We ran r2SCAN+rVV10 on SrY$_{5}$Se$_{6}$ (C2/m, No. 12) and found that its interband imaginary permittivity ε″ at 3 eV is 1.1 and its interband imaginary permittivity ε″ at 5 eV is 6.6.
We ran DFT (r2SCAN) on CaPdAl (Imma, No. 74) and found that its interband imaginary permittivity ε″ at 3 eV is 5.9 and its interband imaginary permittivity ε″ at 5 eV is 6.2.
When ordered Mg$_{0.8}$Zn$_{0.2}$Rh (P4/mmm, No. 123) is calculated with DFT (r2SCAN), the interband imaginary permittivity ε″ at 3 eV is 9.7 and the interband imaginary permittivity ε″ at 5 eV is 5.6.
When Ti3AgN (Cmcm) is calculated with DFT (r2SCAN), the interband imaginary permittivity ε″ at 3 eV is 11 and the interband imaginary permittivity ε″ at 5 eV is 7.6.
When Ba$_{3}$Ag$_{4}$Zn$_{2}$ (C2/m, No. 12) is calculated with DFT (r2SCAN), the interband imaginary permittivity ε″ at 3 eV is 3.3 and the interband imaginary permittivity ε″ at 5 eV is 3.3.
We ran DFT (r2SCAN) on SrAg (Cmcm) and found that its interband imaginary permittivity ε″ at 3 eV is 3.3 and its interband imaginary permittivity ε″ at 5 eV is 2.4.
We ran DFT (r2SCAN) on Y$_{6}$Cu$_{2}$Au (Immm, No. 71) and found that its interband imaginary permittivity ε″ at 0.5 eV is 77, its interband imaginary permittivity ε″ at 0.75 eV is 44, its interband imaginary permittivity ε″ at 1 eV is 34, its interband imaginary permittivity ε″ at 1.25 eV is 30, its interband imaginary permittivity ε″ at 1.5 eV is 27 and its interband imaginary permittivity ε″ at 2 eV is 16.
When ErPd3S4 (Pm-3n) is calculated with DFT (r2SCAN), the interband imaginary permittivity ε″ at 0.5 eV is 23, the interband imaginary permittivity ε″ at 0.75 eV is 8.2, the interband imaginary permittivity ε″ at 1 eV is 2.5, the interband imaginary permittivity ε″ at 1.25 eV is 4.1, the interband imaginary permittivity ε″ at 1.5 eV is 6.0 and the interband imaginary permittivity ε″ at 2 eV is 14.
When SrReO$_{2}$N (Pmma, No. 51) is calculated with DFT (r2SCAN), the interband imaginary permittivity ε″ at 3 eV is 2.9 and the interband imaginary permittivity ε″ at 5 eV is 6.7.
We ran DFT (r2SCAN) on V$_{3}$Mn (Pm$\bar{3}$n, No. 223) and found that its interband imaginary permittivity ε″ at 0.5 eV is 89, its interband imaginary permittivity ε″ at 0.75 eV is 83, its interband imaginary permittivity ε″ at 1 eV is 60, its interband imaginary permittivity ε″ at 1.25 eV is 53, its interband imaginary permittivity ε″ at 1.5 eV is 52 and its interband imaginary permittivity ε″ at 2 eV is 29.
We ran DFT (r2SCAN) on Pt2ZnAl2 (P4/mbm) and found that its interband imaginary permittivity ε″ at 0.5 eV is 49, its interband imaginary permittivity ε″ at 0.75 eV is 45, its interband imaginary permittivity ε″ at 1 eV is 29, its interband imaginary permittivity ε″ at 1.25 eV is 32, its interband imaginary permittivity ε″ at 1.5 eV is 28 and its interband imaginary permittivity ε″ at 2 eV is 20.
When SrRh$_{4}$Bi$_{12}$ (Im$\bar{3}$, No. 204) is calculated with r2SCAN+rVV10, the interband imaginary permittivity ε″ at 3 eV is 15 and the interband imaginary permittivity ε″ at 5 eV is 6.1.